We ran r²SCAN+D3(BJ) on orthorhombic CuGeO3 in Pmma (-1% uniaxial strain along [010]) (remark: not the ground state) and found that its magnetic moment per atom is 0.20 Bohr magnetons per atom.
We ran DFT (r2SCAN) on KV3O7 in No. 12 (remark: the magnetic order is undecided) and found that its magnetic moment per atom is 0.18 Bohr magnetons per atom.
We ran r²SCAN+U on Ba2NiUO6 in No. 225 and found that its magnetic moment per atom is 0.20 Bohr magnetons per atom.
When Fe2IrPt in No. 139 is calculated with DFT (r2SCAN), the magnetic moment per atom is 0.00 Bohr magnetons per atom.
When Cs2SnTe5 in I4/mcm is calculated with DFT (r2SCAN), the magnetic moment per atom is 0.00 Bohr magnetons per atom.
When orthorhombic CaGe2O5 is calculated with DFT (r2SCAN), the magnetic moment per atom is 0.00 Bohr magnetons per atom.
We ran r²SCAN+U on SnVF5 in No. 71 and found that its magnetic moment per atom is 0.00 Bohr magnetons per atom.
We ran r²SCAN+rVV10 on NbP2Se6 in No. 1 and found that its magnetic moment per atom is 0.11 Bohr magnetons per atom.
We ran DFT (r2SCAN) on Ca2CoRhO6 in No. 2 and found that its magnetic moment per atom is 0.20 Bohr magnetons per atom.
When YCrSe3 in Pnma is calculated with DFT (r2SCAN), the magnetic moment per atom is 0.00 Bohr magnetons per atom.
We ran DFT (PBEsol) on EuMnSbF in Pmmn and found that its magnetic moment per atom is 0.00 Bohr magnetons per atom.
We ran DFT (r2SCAN) on SmZrF7 in No. 4 (remark: 4f moments left out) and found that its magnetic moment per atom is 0.00 Bohr magnetons per atom.